Calculated properties

| crystal | space group | theory | result |
|---|---|---|---|
| Sn2Ba6OS | Fm-3m, No. 225 | r2SCAN+rVV10 | absorptive part of the interband relative permittivity at 0.5 eV 14; absorptive part of the interband relative permittivity at 0.75 eV 13; absorptive part of the interband relative permittivity at 1 eV 12; absorptive part of the interband relative permittivity at 1.25 eV 11; absorptive part of the interband relative permittivity at 1.5 eV 10; absorptive part of the interband relative permittivity at 2 eV 14 |
| Au4MnTi | P4/mmm, No. 123 | r²SCAN | absorptive part of the interband relative permittivity at 3 eV 15; absorptive part of the interband relative permittivity at 5 eV 9.9 |